1. CaZr4Ir5 [P4/mmm]: r2SCAN meta-GGA unit cell volume 184.6 Å³, number of formula units Z 1, volume per atom 18.46 Å³
2. N2Ta2Ti3Zr3 [Fmmm]: DFT (PBEsol) volume of the conventional unit cell 632.6 Å³, number of atoms in the cell 40
3. BaMoO6Sb [P-31c]: DFT (PBEsol) conventional cell volume 279.0 Å³, number of atoms in the cell 18
4. Nb2Ir5Mn [Amm2]: r2SCAN meta-GGA volume of the conventional unit cell 238.1 Å³, number of formula units Z 2
5. Al2GaIn5N8 [Cm]: HISS volume of the conventional unit cell 424.3 Å³, number of formula units Z 2
6. AgPdY2 [Fm-3m]: HSEsol cell volume V 351.1 Å³, number of atoms in the cell 16, volume per atom 21.94 Å³
7. Pt4Rh4W [I4/mmm]: r2SCAN meta-GGA volume of the unit cell 262.9 Å³, number of formula units Z 2
8. F7KMn2Na2 [I4/mmm]: PBE+U conventional cell volume (24 atoms) 365.0 Å³
9. As4Ba3CaP4 [Cm]: BEEF-vdW cell volume (24 atoms) 649.4 Å³, volume per atom 27.06 Å³
10. GeSiSn3 [R3m]: MS-B86bl volume of the conventional unit cell (hexagonal axes, 30 atoms) 894.1 Å³
11. In3La2Sn3 [Pmmm]: r2SCAN meta-GGA conventional cell volume 219.0 Å³, number of atoms in the cell 8
12. B2NiO6Sn [R-3]: r2SCAN+U conventional cell volume (hexagonal axes) 284.1 Å³, number of formula units Z 3
13. AuIn3P2Te2 [P-4m2]: DFT (PBEsol) volume of the unit cell (8 atoms) 230.0 Å³
14. Ga5AlP6 [P3m1]: DFT (PBE) unit-cell volume (12 atoms) 250.4 Å³, volume per atom 20.86 Å³
15. KLiO [F-43m]: HSE06 hybrid DFT unit cell volume (Z = 4) 194.9 Å³
16. CoSiY [P4/nmm]: r2SCAN+rVV10 volume of the unit cell 103.0 Å³, number of atoms in the cell 6, volume per atom 17.16 Å³